DFT results

Compound & Symmetry & Case & Theory & Λ_median of heat-carrying phonons [nm] & Median velocity of the phonons responsible for heat conduction [km s⁻¹] & Median relaxation time of heat-carrying phonons [ps] \\
\hline
VCoGe & F-43m & absolute temperature 300 K & r²SCAN & 57 & 3.5 & 14 \\
CaAl4O7 & C2/c & at 600 K & r²SCAN & 12 & 3.8 & 2.6 \\
Cu2BeSiSe4 & I-42m & at 600 K & r²SCAN & 48 & 2.5 & 17 \\
NiRhTeO6 & P4_2nm & absolute temperature 600 K & r2SCAN+U & 36 & 3.8 & 8.5 \\